HSE06 predicts that LiTaO2 in P63/mmc (temperature: 300, grain: 20) has a lattice thermal conductivity along c at 300 K by the Boltzmann equation in HSE06 of 5.94 W/(m K).
HSE06 predicts that Cs$_{3}$In$_{2}$As$_{3}$ in C2/m (temperature: 300) has a lattice thermal conductivity along c at 300 K by the Boltzmann equation in HSE06 of 0.18 W/(m K).
HSE06 gives AlRhO3 in R3m (temperature: 300) a lattice thermal conductivity along c at 300 K by the Boltzmann equation in HSE06 of 47.36 W/(m K).
HSE06 predicts that scandium aluminate (ScAlO$_{3}$) in C2/m (temperature: 300, grain: 20) has a lattice thermal conductivity along c at 300 K by the Boltzmann equation in HSE06 of 23.56 W/(m K).
HSE06 predicts that MgHg$_{4}$Te$_{5}$ in I$\bar{4}$ (temperature: 300) has a lattice thermal conductivity along c at 300 K by the Boltzmann equation in HSE06 of 1.03 W/(m K).